* AgInS2O8 in C2/m: r²SCAN energy offset between the first and second valence bands 0.16 eV
* Ti3Pt3Ge2Sn in I-4m2: GGA-PBEsol (remark: doubtful) m_e* 0.57 mₑ
* TiK2N2 in P-3m1, -1.2% biaxial strain in the (0001) plane: r²SCAN V/N 18 A^3/atom
* amorphous Si-Y-O-N (cation ratio Si:Y = 71:29, N/(N+O) = 0.39): r²SCAN+rVV10 (remark: a learned potential made the glass) harmonic specific heat at 500 K 0.745 J/g·K, harmonic specific heat at 600 K 0.789 J/g·K